First-principles data

BaAl2O4 (P6322); r²SCAN; ε_s 12.6
trigonal VWZn (P3m1, No. 156), biaxially strained by +1% in the (112̄0) plane; r²SCAN; cell volume per atom 14.5 A^3/atom
monoclinic SrP₂ (P2₁/c, No. 14), Sr vacancy (V_Sr), at (0, 0, 0) on Wyckoff site 2a, growth optimized to form this defect; r2SCAN with HSE06 band edges (remark: further charges may be stable); E_f(q = -2, E_F = E_VBM) 2.69 eV
tetragonal ZnSnAs₂(110)/B3 BeTe(110) interface; r2SCAN+rVV10 (remark: not checked against measurements); valence band lineup (film measured from the substrate) 0.28 eV; conduction band lineup (film measured from the substrate) -1.48 eV
beta-moly disilicide (P6₄22, No. 181); LDA (remark: doubtful: the gap is so narrow that the bands may be crossed or inverted); computed band gap E_g 0.03 eV
LiSrRuF6 (P312); r²SCAN; magnitude of the Sr quadrupole coupling constant 36.2 MHz; highest-frequency Sr NQR line 6.03 MHz; ruthenium electric field gradient (V_zz) 20.0 ×10²¹ V/m²; asymmetry parameter of the electric field gradient at Ru 0.00; magnitude of the Ru quadrupole coupling constant 222 MHz; highest-frequency Ru NQR line 66.6 MHz
tetragonal TiPd₈ (I4/mmm, No. 139); r²SCAN; color coordinate L* 85; color coordinate a* 0.00; CIELAB b* (+ yellow, − blue) -2; CIELAB chroma 2
tetragonal LaFeRuP₂ (I4̄m2, No. 119); r²SCAN; bulk modulus B_0 104 GPa
orthorhombic calcium metagermanate perovskite, hole transport; HSE06 + spin-orbit coupling; thermopower at 900 K for a doping level of 1e+18 cm⁻³ 833 μV K⁻¹; thermopower at 900 K for a doping level of 1e+19 cm⁻³ 634 μV K⁻¹; thermopower at 900 K for a doping level of 1e+20 cm⁻³ 437 μV K⁻¹; thermopower at 900 K for a doping level of 1e+21 cm⁻³ 244 μV K⁻¹
rhombohedral BiScS₃ (R3c, No. 161), temp. 300 K; r²SCAN; lattice contribution to the thermal conductivity along a within one grain of size 100 nm 1.5 W m-1 K-1; single-grain lattice thermal conductivity κ_l (b axis, 100 nm grain) 1.5 W m-1 K-1; phonon thermal conductivity in the c direction inside one 100 nm grain 1.7 W m-1 K-1
monoclinic Sr₃Ac₂UN₆ (C2/m, No. 12); r2SCAN + spin-orbit coupling; SOC-induced valence-band spin splitting 0.00 meV; spin-splitting coefficient α_VB 0.00 eV Å; conduction-band spin splitting 0.00 meV; SOC-induced spin-splitting parameter α (conduction band) 0.00 eV Å
hexagonal SrAuAs (P6̄m2, No. 187), Hg replacing Au (Hg_Au) (site 2 of 2), 1-in-12 replacement; r²SCAN; a 4.487 Å; unit-cell parameter c 12.90 Å; average distance from the dopant site to its 3 nearest neighbors 2.706 Å; atomic volume change ΔΩ/Ω_0 0.687 %
cubic calcium difluoride, La replacing Ca neighboring La replacing Ca (La_Ca–La_Ca); r²SCAN (remark: the host may rearrange around La_Ca–La_Ca(-2); the host may rearrange around La_Ca(-1)); association energy for (La_Ca-La_Ca)′′ from La_Ca′ + La_Ca′ (energy cost of separating the pair) 0.70 eV
CsCl-type IrAl, -2.25% strain along the [001] axis, no transverse cell relaxation; PBEsol; DOS near E_F (about ±0.2 eV) 0.325 states/eV per atom; average electron speed at the Fermi level 3.249 10⁵ m/s; strain-induced change in total energy 8.870 meV per atom; tension-positive uniaxial stress -9.793 GPa
(110) tetragonal Rh₂WO₆ surface (P4₂/mnm, No. 136); r²SCAN; surface formation energy 1.32 J/m2
Hf2Ti3CN4 (I4mm), (110) surface, 8.7 Å film; r2SCAN+SOC; workfunction 2.56 eV
rhombohedral RbSmSe₂(101̄1)/tetragonal InGaP₂(112) [zincblende (110)] interface; r2SCAN+rVV10; W_sep 0.54 J/m2; shortest nearest-neighbour distance across the interface 2.49 Å; potential step due to the interface dipole -1.48 eV
monoclinic Y₅Ge₂O₁₂ (C2/m, No. 12); r²SCAN; bulk modulus B_0 168 GPa
cubic Cd₃BeS₄ (P4̄3m, No. 215), In replacing Cd (In_Cd), in the growth limit that most favours this defect; r2SCAN with HSE06 band edges (remark: further charges may be stable); ΔH_f (E_F = E_VBM + E_g/2) -0.43 eV
RbPuO(AsO4) (C2/c); r2SCAN+U; magnetization M 0.50 Bohr magnetons per atom
cubic ScPdZnGa (F4̄3m, No. 216); r²SCAN; absorption cross section per unit volume of a small sphere in water from 400 to 700 nm 20 μm²/μm³; absorption cross section per unit volume of a small sphere in water from 700 to 1350 nm 3.6 μm²/μm³
rhombohedral Pu₂ON (R3̄m, No. 166); HSE06; computed band gap E_g 0.00 eV
Cs3Al2F9 (P63/mmc); r²SCAN; conduction-band effective mass parallel to the ab plane 0.51 mₑ; effective electron mass in the c direction 0.45 mₑ
Cs2PtI6 (Fm-3m), -0.75% biaxial strain in the (111) plane; PBEsol; strain-induced change in total energy 0.387 meV per atom; average of the two in-plane principal stresses (tension taken as positive) -0.201 GPa